At the r2SCAN level, LiRhIrSi2 [P4/nmm] shows a net magnetic moment per formula unit of 0.00 μB. According to PBEsol, UCo2Si2 [Fmmm] has a net magnetic moment per formula unit of 0.00 μB. At the r²SCAN+rVV10 level, MoReTe4 [P-6m2] (remark: doubtful; another spin order may be lower) shows a net magnetic moment per formula unit of 0.97 μB. According to mBEEF, GdAg2In [Pm-3m] (remark: another spin order may be lower) has a net magnetic moment per formula unit of 7.73 μB. At the PBEsol+U level, PuF3 [P6_3/mmc] shows a net magnetic moment per formula unit of 5.0 μB. At the PBEsol level, K2YCoO4 [Pm] shows a net magnetic moment per formula unit of 0.00 μB. At the r²SCAN+rVV10 level, Be2GeSiP4 [I-4] shows a net magnetic moment per formula unit of 0.00 μB. According to r2SCAN, CoIn2 [Fddd] (remark: the magnetic order is undecided) has a net magnetic moment per formula unit of 0.00 μB. At the r2SCAN level, Hf5ZrN5 [C2/m] shows a net magnetic moment per formula unit of 0.00 μB. At the revPBE+D3 level, UB2 [P6/mmm] shows a net magnetic moment per formula unit of 0.00 μB. According to r2SCAN, AgSeS [Pmn2_1] has a net magnetic moment per formula unit of 0.00 μB. At the LDA level, Mo2RuB2 [P4/mbm] shows a net magnetic moment per formula unit of 0.00 μB. At the PBEsol level, MnZn3 [Pm-3m] (remark: not the ground state) shows a net magnetic moment per formula unit of 2.31 μB. According to r2SCAN, Ag3TeSe [R32] has a net magnetic moment per formula unit of 0.00 μB. According to r²SCAN+U, Lu3Fe5O12 [Ia-3d] has a net magnetic moment per formula unit of 5.0 μB. At the r²SCAN+rVV10 level, LiBeAs [P4/nmm] shows a net magnetic moment per formula unit of 0.00 μB. At the r2SCAN level, BaAgBe2Cl8 [R-3] shows a net magnetic moment per formula unit of 1.00 μB. According to r²SCAN+rVV10, α-NaVO3 [C2/c] has a net magnetic moment per formula unit of 0.00 μB. At the r2SCAN level, Rb3AgPb4 [Pmmn] shows a net magnetic moment per formula unit of 0.00 μB. According to r2SCAN, Ca2Sc2Hf5Ni6Sn5Bi2Te2 [I-4m2] has a net magnetic moment per formula unit of 0.00 μB. At the PBEsol level, ErPtSb [F-43m] (remark: other calculations of this phase find no net moment) shows a net magnetic moment per formula unit of 2.76 μB. According to r²SCAN+rVV10, MnPd7 [Fm-3m] has a net magnetic moment per formula unit of 6.76 μB. At the r2SCAN level, Mg2NbN3 [P2_1/c] shows a net magnetic moment per formula unit of 0.00 μB. At the r2SCAN level, LiZnGa [Pnma] shows a net magnetic moment per formula unit of 0.00 μB.